Computed values

- iron trihydroxide (space group P6$_{3}$): r2SCAN meta-GGA volume of the unit cell (14 atoms) 104.6 Å³, volume per atom 7.470 Å³
- MgLa$_{2}$O$_{4}$ (space group I4/m): r2SCAN+U unit cell volume 478.8 Å³, number of atoms in the cell 28
- WMo$_{3}$Se$_{6}$S$_{2}$ (space group Cm): rVV10 unit cell volume 495.9 Å³, number of atoms in the cell 24
- Ta$_{8}$CN$_{7}$ (space group Fm-3m): r2SCAN meta-GGA cell volume V 685.4 Å³, number of formula units Z 4